Mg2O3Sc [P-3m1] was studied in DFT (r2SCAN) (remark: the magnetic order is undecided), where its total spin moment per formula unit equals 0.11 μB.
Within DFT (PBEsol), K2MoOBr5 [I4mm] (remark: another spin order may be lower) is found to have a magnetic moment of 1.00 μB/formula unit.
NbSe3 [P21/m] was studied in BEEF-vdW, where its net magnetic moment equals 0.00 μB/formula unit.
Within optB86b-vdW, BiILu2O4 [P4mm] is found to have a total magnetic moment of 0.00 μB per formula unit.
Within r²SCAN+rVV10, Cr2I2OSe [Pmm2] (remark: another spin order may be lower) is found to have a magnetic moment of 6.0 μB per formula unit.
Within DFT (r2SCAN), B20 manganese monosilicide is found to have a total magnetic moment per formula unit of 2.0 μ_B.
Within DFT (r2SCAN), SrBiMn2O6 [I4mm] is found to have a total magnetic moment per formula unit of 7.0 μ_B.
Ba2Bi3PbSb2 [Cmmm] was studied in optB86b-vdW, where its total spin moment equals 0.00 μB per formula unit.
PtTiS4 [P-3m1] was studied in r²SCAN+rVV10, where its total magnetic moment equals 0.00 μB per formula unit.
Within DFT (r2SCAN), Y2RhIn8 [P4/mmm] is found to have a magnetic moment per formula unit of 0.00 μB.
Co5Ir2Ni3 [P3m1] was studied in DFT (PBEsol) (remark: another spin order may be lower), where its magnetic moment per formula unit equals 10.74 μB.
Within mBEEF, Co6FeMn5 [Cmmm] is found to have a total magnetic moment of 25.91 μB per formula unit.
Within PBE+U, Mg4Ni6O12Sb [P1] (remark: another spin order may be lower) is found to have a total spin moment of 0.99 μB/formula unit.
NpPdAs [P63/mmc] was studied in DFT (r2SCAN), where its total magnetic moment per formula unit equals 4.01 μ_B.
Within PBEsol+SOC, MnCoRuSn [Pmmm] (remark: another spin order may be lower) is found to have a net moment per formula unit of 4.04 μB.
Ti4W6O25 [I-4] was studied in r²SCAN+U (remark: the magnetic order is undecided), where its net moment per formula unit equals 2.00 μB.